DFT results

formula & space group & system & theory & result \\
\hline
Rb4Y3UTe8 & R-3m & - & r2SCAN+rVV10 & field gradient Vzz (Y) -0.41 ×10²¹ V/m²; field gradient's asymmetry (Y) 0.97 \\
orthorhombic Pt5Cu2Ga & Pbam & - & r²SCAN & volume 14.2 Å³/atom \\
rhombohedral ZrS2 (zirconium(IV) sulfide) & R-3m & Sc_Zr defect & r2SCAN+rVV10 with HSE06 band edges & transition level above valence band (0/-1) 0.02 eV; transition level below conduction band (0/-1) 1.61 eV \\
FeGa2Sn & Cm & - & r²SCAN & energy of formation 0.00 eV/atom \\